[r2SCAN] Zn2Ag10La (Fmmm, orthorhombic): net moment = 0.00 μB per atom
[r2SCAN] Al2Hf3N (P4132, cubic): bulk modulus = 159 GPa
[r2SCAN] ZnPbSn2O6 (R3): density = 7.968 g/cm³, mean distance to the nearest neighbour = 2.101 Å, lattice constant a = 5.539 Å, lattice constant c = 14.26 Å, mean distance from the Pb site to its 3 nearest neighbours = 2.410 Å
[r²SCAN+rVV10] CuSb2Xe2F16 (P21/c, monoclinic): sizes of spin moments (with spin-orbit coupling, Cu) = 0.77 μB, net spin moment (with spin-orbit coupling) = 1.00 μB per formula unit